Si2CP4 [Aea2], +5.4% shear strain between [010] and [100] / HSE06 / computed bandgap 0.53 eV
Cr-Ni-Al compound CrNi6Al [P4/mmm] / r2SCAN / main component V_zz of the EFG tensor at Cr 1.18 ×10²¹ V/m² / η_Q(Cr) 0.00 / magnitude of the Cr quadrupole coupling constant 4.29 MHz / frequency of the uppermost Cr NQR line 2.15 MHz / main component V_zz of the EFG tensor at Al -0.05 ×10²¹ V/m² / η_Q(Al) 0.00
Ba(PF6)F [P-1], interstitial H / r2SCAN with HSE06 band edges / spectral width of the emission at room temperature (h⁺ capture, initial q = -1) 1.03 eV
AgSbS [Pnma] / r2SCAN+rVV10 / energy separation between the two highest valence bands 0.12 eV
Ni-Al compound NiAl5 [P4/mmm] / r2SCAN / partial DOS of Ni 3d states at E_F per eV and Ni atom 0.37 / partial DOS of Al 3p states at E_F per eV and Al atom 0.21
strontium bismuth oxide (SrBi2O6) [P-31m], n-type conduction / HSE06 + SOC / absolute Seebeck coefficient S(T = 600 K) at doping level N = 1e+18 cm⁻³ -473 uV/K / absolute Seebeck coefficient S(T = 600 K) at doping level N = 1e+19 cm⁻³ -278 uV/K / absolute Seebeck coefficient S(T = 600 K) at doping level N = 1e+20 cm⁻³ -111 uV/K
Ba-Pd-Ga compound Ba2Pd3Ga5 [Ibam] / r2SCAN / ε″ (interband, 3 eV) 7.2 / ε″ (interband, 5 eV) 5.3
USn2Cl8 [C2/m] / r2SCAN+rVV10 / Cl 3p orbital occupancy per atom 5.3 / occupied Cl 3p band centre relative to the VBM -3.20 eV
WNa2O2F4 [Pbcn] / r2SCAN / Bader partial charge averaged over Na sites 0.91 e / Bader partial charge averaged over W sites 3.21 e / Bader partial charge averaged over O sites -1.02 e / Bader partial charge averaged over F sites -0.75 e
cesium manganese palladium fluoride (Cs4Mn2PdF12) [I41/amd] / r2SCAN+U / T_MF 7.2 K / θ_CW -20 K / spin wave (SW) bandwidth W_SW 1.8 meV
lithium bismuth nickel oxide (Li4BiNiO6) [C2] / HSE06 / highest Ni on-site moment magnitude within atom-centered spheres 0.88 Bohr magnetons
Y-Pd-Pt compound YPdPt2 [P4/mmm] / r2SCAN / Drude plasma frequency 4.77 eV / √⟨v_F²⟩ 4.92 ×10⁵ m/s / λ × ρ_0 12.2 ×10⁻¹⁶ Ω m² / smallest intraband plasma frequency 4.28 eV / Drude plasma energy (maximum over directions) 4.99 eV / ρλ product along the best axis 11.2 ×10⁻¹⁶ Ω m²
CaV3O(PO4)3 [P21] / r2SCAN+U shifted to the HSE06 gap / computed absorption onset relative to the band gap 0.56 eV / direct absorption edge (α = 10 μm⁻¹) 5.12 eV / α_direct at λ = 589 nm 0.00 per μm / limiting efficiency of a 0.5-micrometre-thick solar cell based on the direct absorption spectrum 8.1 %
Al3HgLiSi3O12 [P-1] / r2SCAN / formation energy from the elements -2.80 eV atom⁻¹
Ca2Ni4PtGe3 [P-4m2] / r2SCAN / Ge 4p orbital occupancy per atom 3.3 / barycentre of the filled part of the Ge 4p band referenced to the Fermi energy -3.44 eV
La-Fe-Co compound LaFeCo2 [R-3m] / r2SCAN / partial DOS of La 5d states at E_F per eV and La atom 0.56 / partial DOS of La 4f states at E_F per eV and La atom 0.047 / partial DOS of Fe 3d states at E_F per eV and Fe atom 0.37 / partial DOS of Co 3d states at E_F per eV and Co atom 0.48
Ba3YZn4 [P4/mmm] / r2SCAN / ε″ (interband, 0.5 eV) 69 / ε″ (interband, 0.75 eV) 55 / ε″ (interband, 1 eV) 25 / ε″ (interband, 1.25 eV) 18 / ε″ (interband, 1.5 eV) 14 / ε″ (interband, 2 eV) 11
cobalt arsenide (CoAs) [Pnma] / r2SCAN / T_MF 67 K / θ_CW 67 K / spin wave (SW) bandwidth W_SW 172 meV
magnesium vanadium oxide (Mg2V3O8) [P63mc], on the lattice of Mg2Mo3O8 / r2SCAN (remark: doubtful: the cells may differ in a second way, such as a distortion that only some of them made, so their differences needn't come from the stated change) / lowest zone-center optical phonon frequency (negative if imaginary) -859.6 cm⁻¹
MnCa2TeO6 [Fm-3m] / HSE06 (remark: not the ground state) / lowest zone-center optical phonon frequency (negative if imaginary) -227.3 cm⁻¹
C5H10N2O2 [P21/c] / r2SCAN+rVV10 shifted to the HSE06 gap / direct absorption edge (α = 1 μm⁻¹) 6.06 eV / computed absorption onset relative to the band gap 0.25 eV / direct absorption edge (α = 10 μm⁻¹) 6.26 eV / α_direct at λ = 589 nm 0.00 per μm / limiting efficiency of a 0.5-micrometre-thick solar cell based on the direct absorption spectrum 0.0 %
MnSr2O3Cl [P4/nmm] / r2SCAN / formation energy from the elements -2.75 eV atom⁻¹
AlBa5At5 [C2/m] / r2SCAN+rVV10 / DOS at E_F 0.18 per eV per atom
AgIn3As2Se2 [P-4m2] / PBEsol / G_H 19.05 GPa / polycrystalline Young's modulus (Hill) 51.19 GPa / elastic stiffness c11 87.18 GPa / elastic stiffness c12 31.41 GPa / elastic stiffness c13 46.16 GPa / elastic stiffness c33 70.15 GPa